Simulation summary

DFT (r2SCAN) gives La$_{2}$Mn$_{2}$I (space group #194) a cell volume (Z = 2) of 292.7 Å³ and a volume per atom of 29.27 Å³.

DFT-LDA predicts that SrGe$_{2}$As$_{2}$ (space group #166) has a cell volume (hexagonal axes, 15 atoms) of 339.2 Å³.

DFT (r2SCAN) predicts that Pd$_{4}$Pt$_{3}$Cu$_{4}$ (space group #12) has a cell volume of 306.0 Å³ and a number of formula units Z of 2.

rev-vdW-DF2 predicts that GeSnS$_{2}$ (space group #99) has a cell volume of 92.82 Å³, a number of formula units Z of 1 and a volume per atom of 23.20 Å³.

r2SCAN+rVV10 gives AgZn$_{3}$ScSe$_{5}$ (space group #6) a cell volume of 459.8 Å³ and a number of atoms in the cell of 20.

PBE+U predicts that Li$_{4}$Ag$_{2}$Mn$_{2}$O$_{7}$ (space group #5) has a cell volume of 319.2 Å³ and a number of atoms in the cell of 30.

DFT (r2SCAN) predicts that Ru$_{2}$CuAl (space group #225) has a cell volume (16 atoms) of 207.5 Å³.

DFT (r2SCAN) predicts that Ta$_{4}$W$_{5}$ (space group #12) has a cell volume (Z = 2) of 301.9 Å³ and a volume per atom of 16.77 Å³.

r2SCANh gives Ag2HgSiTe2Se2 (space group C2) a cell volume of 453.0 Å³ and a number of atoms in the cell of 16.

MS2 predicts that stannite-type Cu$_{2}$ZnSnSe$_{4}$ has a cell volume of 367.8 Å³ and a number of formula units Z of 2.

DFT (r2SCAN) predicts that Cs$_{2}$WO$_{4}$ (space group #62) has a cell volume (28 atoms) of 657.7 Å³.

DFT (r2SCAN) predicts that Ga$_{7}$AlO$_{12}$ (space group #2) has a cell volume of 413.6 Å³, a number of formula units Z of 2 and a volume per atom of 10.34 Å³.

DFT-LDA predicts that YHfCu2 (space group P4/mmm) has a cell volume of 70.11 Å³ and a number of formula units Z of 1.

DFT (PBE) gives ZrSnS$_{4}$ (space group #65) a cell volume of 286.9 Å³ and a number of formula units Z of 2.

DFT (r2SCAN) predicts that Pd3Se2S4 (space group C2/c) has a cell volume of 816.5 Å³ and a number of formula units Z of 4.

DFT (r2SCAN) gives La$_{2}$InSn$_{3}$Al$_{4}$ (space group #38) (remark: doubtful: it relaxed to a cell whose proportions differ from the given one's by over 8%) a cell volume of 498.6 Å³, a number of formula units Z of 2 and a volume per atom of 24.93 Å³.

vdW-DF3-opt2 predicts that LaCoGeN (space group #129) has a cell volume of 125.9 Å³ and a number of formula units Z of 2.

DFT (PBEsol) gives 2H-SiC (space group P63mc) a cell volume (Z = 2) of 41.43 Å³.

hybrid DFT (HSE06) gives CsSO$_{2}$F (space group #62) a cell volume of 468.4 Å³ and a number of formula units Z of 4.

DFT (r2SCAN) gives KAg$_{2}$BiCl$_{6}$ (space group #148) a cell volume (hexagonal axes, 30 atoms) of 920.9 Å³.

DFT (PBE) gives Si$_{3}$Ge$_{5}$ (space group #215) a cell volume of 178.9 Å³, a number of formula units Z of 1 and a volume per atom of 22.36 Å³.

DFT (r2SCAN) gives LaCN$_{2}$Br (space group #11) a cell volume of 170.4 Å³ and a number of atoms in the cell of 10.

DFT (r2SCAN) predicts that NiRu (space group #123) has a cell volume of 24.17 Å³ and a number of formula units Z of 1.

DFT (r2SCAN) predicts that PtCo$_{2}$Ni$_{2}$Al$_{5}$ (space group #8) (remark: doubtful) has a cell volume (20 atoms) of 246.8 Å³ and a volume per atom of 12.34 Å³.